1. Co2Te3Se (C2/m, no. 12): r²SCAN+rVV10 E_f -0.20 eV atom⁻¹
2. RuInSn (P4/nmm, no. 129): r2SCAN E_f -0.16 eV atom⁻¹
3. CdZnTe2 (P-4m2, no. 115): LAK (remark: doubtful: it includes the strain energy of another functional's geometry) E_f -0.59 eV atom⁻¹
4. U2Pd2Sn (P4/mbm, no. 127): r2SCAN (remark: doubtful: the cell isn't fully relaxed) E_f -0.50 eV atom⁻¹
5. AlSnSe2 (I4/mcm, no. 140): PBEsol E_f -0.59 eV atom⁻¹
6. Ag2ZnGeTe4 (I-4): WC (remark: doubtful: it includes the strain energy of another functional's geometry) E_f -0.04 eV atom⁻¹
7. LiCuS (R-3m, no. 166): r²SCAN+D4 E_f -0.82 eV atom⁻¹
8. Tl2TeCl4Br2 (I4/mmm, no. 139): vdW-DF-cx E_f -0.96 eV atom⁻¹
9. NaAl(CO3)F2 (Imma, no. 74): r2SCAN E_f -2.55 eV atom⁻¹
10. Sc6Si2BC (C2/m): vdW-DF-cx (remark: doubtful: it includes the strain energy of another functional's geometry) E_f -0.60 eV atom⁻¹
11. NbNi9Sn2 (P4/mmm, no. 123): r2SCAN E_f -0.18 eV atom⁻¹
12. Sn2VO5 (P2_1/c, no. 14): r²SCAN+U+rVV10 E_f -2.07 eV atom⁻¹
13. InGaB2N4 (I-42m, no. 121): LDA (remark: doubtful: it includes the strain energy of another functional's geometry) E_f -0.50 eV atom⁻¹
14. Lu2In3P5 (P3m1, no. 156), spin-restricted: r²SCAN+rVV10 E_f -0.69 eV atom⁻¹
15. C12H17NO4 (P-1, no. 2): r²SCAN+rVV10 E_f -0.30 eV atom⁻¹
16. CeYO2Se (Cm, no. 8): r2SCAN E_f -3.37 eV atom⁻¹
17. Sr2Pd6AuGe (C2/m): r2SCAN E_f -0.55 eV atom⁻¹
18. TaNbMo2 (Pmmm, no. 47): SOGGA E_f -0.09 eV atom⁻¹
19. Ti5Ir (P4/mmm, no. 123): MS-B86bl (remark: doubtful: it includes the strain energy of another functional's geometry) E_f -0.32 eV atom⁻¹
20. LaCuSbO (P4/nmm): r²SCAN+rVV10 E_f -1.86 eV atom⁻¹
21. hexagonal GdCu5: r2SCAN E_f -0.17 eV atom⁻¹
22. thallium(III) oxide (Tl2O3) (Ia-3, no. 206): vdW-DF-cx E_f -0.73 eV atom⁻¹; vs lab value: formation enthalpy = -390.6 kJ/mol, or -0.8097 eV/atom (298 K)
23. K3TlPd3O8 (C2/m, no. 12): r2SCAN E_f -0.93 eV atom⁻¹
24. Hf3WSi2C6 (P3m1, no. 156): MACE-MPA-0 (machine-learned potential) E_f -0.02 eV atom⁻¹